GaAs–GaP alloy (20% GaP) doped with Be to 10^17.25 cm⁻³, grown at 800 °C, anion share 0.5 and a hydrogen partial pressure of 10^−1 bar, with a post-growth anneal at 550 °C / VASP (PBEsol with hybrid band edges) / acceptor ionization energy 0.0240 eV / dopant chemical potential relative to saturation -1.09 eV
HgTaS2 (P63/mmc), wavelength: 633, thickness: 200 / GGA-PBEsol / CIE 1976 colour parameter b* -10 / CIELAB chroma C*<sub>ab</sub> 10 / flat-surface absorptance averaged over the solar spectrum 59 % / light transmittance τ<sub>v</sub> of a layer of thickness 200 nm under daylight illumination 1 % / spectral bandwidth of optical hyperbolicity 0.00 eV / 633 nm reflectivity contrast between light polarizations 3 points